With r²SCAN, we obtain for YRh2As2 in P4/nmm a cell volume of 176.2 Å³ and a number of atoms in the cell of 10.
With r2SCAN+D3(BJ), we obtain for CdO in Fm-3m a unit-cell volume of 103.1 Å³ and a number of formula units Z of 4.
Calculations on FeCoGaSi in F-43m with GGA-PBEsol yield a volume of the unit cell of 173.3 Å³ and a number of atoms in the cell of 16.
With r²SCAN, we obtain for KPbIO6 in P312 a cell volume V of 151.3 Å³, a number of formula units Z of 1 and a volume per atom of 16.81 Å³.
Calculations on white tin (tin) with r2SCAN+rVV10 yield a cell volume of 108.8 Å³, a number of atoms in the cell of 4 and a volume per atom of 27.19 Å³.
Calculations on RbLi2MnO3 in Pmmn with PBE+U yield a unit cell volume (Z = 2) of 247.0 Å³.
With r²SCAN, we obtain for TiGeO4 in P21/c a volume of the unit cell (Z = 2) of 118.3 Å³.
With r2SCAN+rVV10, we obtain for C15 TaV2 a unit-cell volume of 356.8 Å³ and a number of atoms in the cell of 24.
With GGA-PBEsol, we obtain for Lu3CuSiS7 in P6_3 a volume of the unit cell of 444.7 Å³, a number of formula units Z of 2 and a volume per atom of 18.53 Å³.
Calculations on Mg10Pd9Au2 in I4/mmm with r²SCAN yield a cell volume (Z = 2) of 669.9 Å³.
With LAK, we obtain for TaNb2N3 in I4/mmm a conventional cell volume of 133.2 Å³, a number of atoms in the cell of 12 and a volume per atom of 11.10 Å³.
With r2SCAN+rVV10, we obtain for LiTl3Np2Te6 in C2/m a cell volume V of 810.5 Å³ and a number of formula units Z of 2.
With r²SCAN, we obtain for Ru2TiSi in Fm-3m a unit cell volume (16 atoms) of 211.7 Å³.
Calculations on Mn2TaV3Sb2Te4 in P-3m1 with r2SCAN+rVV10 yield a volume of the conventional unit cell (12 atoms) of 272.6 Å³.
With r²SCAN, we obtain for YNi2Zn in P6_3/mmc a cell volume V of 129.3 Å³ and a number of atoms in the cell of 8.
Calculations on W3Ir3C2 in P-6m2 with r²SCAN yield a unit-cell volume of 101.0 Å³ and a number of atoms in the cell of 8.